We ran DFT (r2SCAN) on La3RuAg2 (space group P2/m) and found that its volume-specific absorption cross-section σ_abs/V of a small sphere in H₂O (400–700 nm) is 17 μm²/μm³ and its volume-specific absorption cross-section σ_abs/V of a small sphere in H₂O (700–1350 nm) is 6.6 μm²/μm³.

When Tl2Ag2F7 (space group Cmmm) is calculated with DFT (r2SCAN), the volume-specific absorption cross-section σ_abs/V of a small sphere in H₂O (400–700 nm) is 8.7 μm²/μm³ and the volume-specific absorption cross-section σ_abs/V of a small sphere in H₂O (700–1350 nm) is 23 μm²/μm³.

We ran DFT (r2SCAN) on Sc6SnSi2Se3 (space group C2/m) and found that its volume-specific absorption cross-section σ_abs/V of a small sphere in H₂O (400–700 nm) is 17 μm²/μm³ and its volume-specific absorption cross-section σ_abs/V of a small sphere in H₂O (700–1350 nm) is 6.4 μm²/μm³.

We ran DFT (r2SCAN) on Ta2MnFe3 (space group R-3m) and found that its volume-specific absorption cross-section σ_abs/V of a small sphere in H₂O (400–700 nm) is 11 μm²/μm³ and its volume-specific absorption cross-section σ_abs/V of a small sphere in H₂O (700–1350 nm) is 3.2 μm²/μm³.

When Mg4Ag3Ga2 (space group C2/m) is calculated with DFT (r2SCAN), the volume-specific absorption cross-section σ_abs/V of a small sphere in H₂O (400–700 nm) is 10 μm²/μm³ and the volume-specific absorption cross-section σ_abs/V of a small sphere in H₂O (700–1350 nm) is 2.4 μm²/μm³.

We ran DFT (r2SCAN) on CeFeH5 (space group Immm) and found that its volume-specific absorption cross-section σ_abs/V of a small sphere in H₂O (400–700 nm) is 13 μm²/μm³ and its volume-specific absorption cross-section σ_abs/V of a small sphere in H₂O (700–1350 nm) is 7.8 μm²/μm³.

When scandium monogermanide (ScGe) (space group Pnma) is calculated with DFT (r2SCAN), the volume-specific absorption cross-section σ_abs/V of a small sphere in H₂O (400–700 nm) is 12 μm²/μm³ and the volume-specific absorption cross-section σ_abs/V of a small sphere in H₂O (700–1350 nm) is 7.3 μm²/μm³.

We ran DFT (r2SCAN) on SrMg11Ni (space group C2/m) and found that its volume-specific absorption cross-section σ_abs/V of a small sphere in H₂O (400–700 nm) is 12 μm²/μm³ and its volume-specific absorption cross-section σ_abs/V of a small sphere in H₂O (700–1350 nm) is 3.0 μm²/μm³.

When TaRh8 (space group I4/mmm) is calculated with DFT (r2SCAN), the volume-specific absorption cross-section σ_abs/V of a small sphere in H₂O (400–700 nm) is 9.0 μm²/μm³ and the volume-specific absorption cross-section σ_abs/V of a small sphere in H₂O (700–1350 nm) is 2.1 μm²/μm³.

We ran r2SCAN+rVV10 on SnS (space group Amm2) and found that its volume-specific absorption cross-section σ_abs/V of a small sphere in H₂O (400–700 nm) is 7.8 μm²/μm³ and its volume-specific absorption cross-section σ_abs/V of a small sphere in H₂O (700–1350 nm) is 1.1 μm²/μm³.

When V2Ni3Rh3 (space group Pmmm) is calculated with DFT (r2SCAN), the volume-specific absorption cross-section σ_abs/V of a small sphere in H₂O (400–700 nm) is 6.9 μm²/μm³ and the volume-specific absorption cross-section σ_abs/V of a small sphere in H₂O (700–1350 nm) is 2.0 μm²/μm³.

We ran DFT (r2SCAN) on La2Rh3GaGe4 (space group P-4m2) and found that its volume-specific absorption cross-section σ_abs/V of a small sphere in H₂O (400–700 nm) is 19 μm²/μm³ and its volume-specific absorption cross-section σ_abs/V of a small sphere in H₂O (700–1350 nm) is 6.1 μm²/μm³.